crystal & case & theory & longest distance from B to its first shell of neighbours [Å] & strain normal to the (100) plane [%] \\
\hline
CrB-type BNi & (100) in-plane biaxial strain of -3.6% & DFT (PBEsol) & 1.735 & 4.251 \\